Calculated properties

r2SCAN run on RhZn3Ga [P213] finished: d_NN(Rh–Ga) = 2.47 Å, d_NN(Rh–Zn) = 2.62 Å
r2SCAN run on Ni3Pt4Ga2 [C2/m] finished: d_NN(Ni–Ga) = 2.50 Å, d_NN(Pt–Ga) = 2.59 Å, d_NN(Ni–Pt) = 2.61 Å
PBEsol run on In5P4As [C2/m, #12], neutral O interstitial (O_i), 30-atom cell, from the pure elements finished: formation enthalpy = -2.0 eV
r2SCAN with HSE06's shift run on a-Ge49In20Se31 (remark: a learned potential made the glass) finished: refractive index at 1550 nm = 4.365